First-principles data

SCAN+rVV10 gives WNb3Se4Te4 in P3m1 a cell volume V of 286.6 Å³ and a number of formula units Z of 1.
r²SCAN+U predicts that K2Cr3F9 in P1, No. 1 has a cell volume V (14 atoms) of 199.8 Å³.